PET-OMat-S (machine-learned potential) gives SrCa6Cd (space group P4/mmm) (remark: doubtful: it relaxed to a cell whose proportions differ from the given one's by over 8%) a unit-cell volume of 316.5 Å³ and a number of atoms in the cell of 8.
DFT-PBEsol gives MoWAu10 (space group C2/m) a unit-cell volume of 403.8 Å³ and a number of formula units Z of 2.
DFT (LDA) gives SrNbNO2 (space group P4/mmm) a unit cell volume (Z = 1) of 64.26 Å³ and a volume per atom of 12.85 Å³.
DFT-PBEsol predicts that Ag2AuCl3 (space group P-3m1) has a unit cell volume (Z = 1) of 121.2 Å³ and a volume per atom of 20.21 Å³.
AM05 predicts that CuZn6 (space group Fm-3m) has a unit cell volume (Z = 4) of 408.5 Å³.
DFT-PBEsol gives B3SbP4 (space group P-4m2) a conventional cell volume of 117.8 Å³ and a number of formula units Z of 1.
rVV10 predicts that C4H4I2HgN2 (space group C2/c) has a unit-cell volume of 869.0 Å³, a number of atoms in the cell of 52 and a volume per atom of 16.71 Å³.
DFT-PBEsol predicts that KNaS (space group Pnma) has a volume of the unit cell (12 atoms) of 293.5 Å³ and a volume per atom of 24.46 Å³.
r2SCAN+rVV10 gives PbAl2S4 (space group I422) a volume of the unit cell (14 atoms) of 320.3 Å³.
hybrid DFT (HSE06) predicts that Cs2CdGeTe4 (space group I-42m) has a cell volume V (16 atoms) of 638.3 Å³.
DFT-PBEsol predicts that IrAsF6 (space group R-3) has a unit-cell volume (hexagonal axes) of 321.9 Å³, a number of formula units Z of 3 and a volume per atom of 13.41 Å³.
r2SCAN+rVV10 gives CaAg2Bi2 (space group Cmcm) a conventional cell volume of 498.6 Å³, a number of formula units Z of 4 and a volume per atom of 24.93 Å³.